Calculated properties

Calculations on Ba2LuFeO6 (Fm-3m, #225) with r2SCAN+U yield a volume of the conventional unit cell (40 atoms) of 538.4 Å³.

With r2SCAN, we obtain for CsCl-type rhodium aluminide a cell volume (Z = 1) of 26.39 Å³.

Calculations on Mo2Al3 (I4/mmm) with HISS yield a cell volume V (Z = 2) of 150.8 Å³ and a volume per atom of 15.08 Å³.

Calculations on Mg2NiRuGe2 (Ibam) with r2SCAN yield a cell volume (24 atoms) of 394.3 Å³.

Calculations on Sn5GeSe6 (C2/m, #12) with PBEsol yield a conventional cell volume (24 atoms) of 610.3 Å³.

Calculations on LiCaFeN2 (P21/c) with r2SCAN yield a cell volume V of 229.6 Å³, a number of formula units Z of 4 and a volume per atom of 11.48 Å³.

Calculations on CrRh (Cmmm, #65) with r2SCAN yield a cell volume V (Z = 4) of 101.0 Å³.

Calculations on Sc3AsS2 (Immm, #71) with r2SCAN yield a unit cell volume of 223.7 Å³ and a number of formula units Z of 2.